Compound	Symmetry	Method	Result
AgGe2P3	Cm	MACE-MPA-0 (machine-learned potential)	unit-cell volume (Z = 2) 250.8 Å³
MgZn3Se4	Pm	PBEsol	unit cell volume 186.3 Å³; number of formula units Z 1
LiCuMgSiS4	P21	r2SCAN	conventional cell volume (16 atoms) 308.6 Å³
NH4P	P21/c	r2SCAN+D4	unit-cell volume 247.7 Å³; number of formula units Z 4
Fe2ZrSn2	I4/mmm	PBEsol	conventional cell volume (Z = 2) 181.2 Å³; volume per atom 18.12 Å³
Ga5BiAl2O12	R3	PBE	unit cell volume (hexagonal axes) 630.6 Å³; number of atoms in the cell 60
SrIn2N2	P63/mmc	r2SCAN	unit cell volume (Z = 2) 175.9 Å³; volume per atom 17.59 Å³
SrGe2P2	R-3m	r2SCAN+rVV10	unit-cell volume (hexagonal axes) 327.6 Å³; number of atoms in the cell 15
Mg3Cd3Zn2O8	P4mm	HSE06	conventional cell volume (16 atoms) 176.4 Å³
TlCu2TaS4	Ama2	r2SCAN+rVV10	conventional cell volume (Z = 4) 721.9 Å³; volume per atom 22.56 Å³
Li2O	P4/n	r2SCAN	volume of the unit cell (30 atoms) 247.2 Å³; volume per atom 8.240 Å³
Ti2Ta3C3Sn2	P3m1	PET-OMat-S (machine-learned potential)	cell volume V 179.4 Å³; number of atoms in the cell 10
Sr2Mg2Pt2Si3Ge	C2	PET-MAD-S 1.6 (machine-learned potential)	unit cell volume 393.5 Å³; number of formula units Z 2
TiVSi2	Pmm2	r2SCAN	unit cell volume 55.43 Å³; number of atoms in the cell 4
TcCl3	C2/m	r2SCAN+rVV10	conventional cell volume (16 atoms) 340.8 Å³; volume per atom 21.30 Å³
ordered Hf0.5Zr0.5TiMoN3	Pm	PET-OMAD-S (machine-learned potential)	unit cell volume 123.3 Å³; number of atoms in the cell 12; volume per atom 10.28 Å³
FeB-type TiSi	Pnma	PBE	unit cell volume 119.6 Å³; number of atoms in the cell 8
InGaO2	R-3m	HSE06	unit cell volume (hexagonal axes) 151.2 Å³; number of formula units Z 3
NiCu2Si	I4/mmm	PBEsol	cell volume V (Z = 2) 88.48 Å³
Rb2LiCuGa2Al2S8	C2/c	r2SCANh	unit-cell volume (Z = 8) 2906 Å³
BaAg2TlSe4	I-42m	LDA	unit cell volume (Z = 2) 412.3 Å³
Cd4HgO5	C2/m	SevenNet-0 (machine-learned potential)	unit cell volume (20 atoms) 278.9 Å³
Ag3PtCu2Al2	Fmmm	r2SCAN	unit cell volume 471.3 Å³; number of formula units Z 4; volume per atom 14.73 Å³
Sr2In3N2	P21/m	r2SCAN	unit cell volume (Z = 8) 1180 Å³; volume per atom 21.07 Å³